CoSb6Te2 [No. 189]
functional: LDA
unit-cell volume (9 atoms): 225.8 Å³

TaRhNiCu [I-4m2]
functional: SevenNet-l3i5 (machine-learned potential)
unit-cell volume: 110.2 Å³
number of formula units Z: 2